First-principles data

We ran DFT-r2SCAN on PtP2O7 in P-1 and found that its energy above hull (E_hull) is 0.0 meV/atom, its energy of cohesion is 5.00 eV per atom, its theoretical density is 4.96 g cm⁻³ and its energy of formation including the spin-orbit interaction is -1.782 eV per atom. In experiments on PtP2O7 (phase not stated), the density is 4.85 g/cm³. We ran r2SCAN+rVV10 on Ru (0001) on MnP-type IrSi (011) and found that its work of separation is 4.18 J/m^2, its work of adhesion Wad (at most 2γ_metal) is 4.18 J/m^2, its Young–Dupré contact angle is 73 ° and its interlayer distance at the interface is 1.84 angstrom. When SiTe2 (01-11) on Sb2S3 (100) is calculated with r2SCAN+rVV10, the shortest film–substrate distance is 3.50 angstrom and the interface dipole barrier is -0.323 eV. We ran BEEF-vdW on BaTaO3 in Pm-3m (compare: mixture) and found that its BEEF-vdW formation energy is -2.896 eV per atom, its formation energy uncertainty from the BEEF-vdW ensemble is 0.313 eV per atom, its uncertainty in the energy above the competing-phase mixture is 48 meV/atom and its share of ensemble functionals that energetically favor it over the mixture of competing phases is 11 %. When Ca4Co3C5 in P-1 is calculated with DFT-r2SCAN, the Néel temperature TN is 304 K, the molecular-field ordering temperature is 854 K, the Curie–Weiss temperature is 206 K, the magnon bandwidth is 616 meV, the largest spin-wave velocity is 45 km/s and the magnon velocity (minimum) is 21 km/s. When FrPd2S3 in R-3m is calculated with r2SCAN+rVV10 shifted to the HSE06 gap, the calculated energy difference ΔE (absorption onset minus band gap) is 0.04 eV, the optical absorption edge at 10 μm⁻¹ (direct transitions only) is 2.03 eV, the α_direct at λ = 589 nm is 19 per μm and the ideal solar conversion efficiency of a 0.5 micron thick PV cell without phonon-assisted absorption is 25.3 %. When a substitutional N impurity at the S site in CZTS in Pmn2_1 (Wyckoff position 2a at (0, 0.67, 0.38), chemical potentials most favourable to the defect) is calculated with r2SCAN with HSE06 band edges (remark: further charges may be stable), the defect formation energy with EF halfway between the VBM and CBM is 2.62 eV. We ran DFT-r2SCAN on Fe9ZnAl17 in I4mm and found that its ΔHf is -0.22 eV per atom.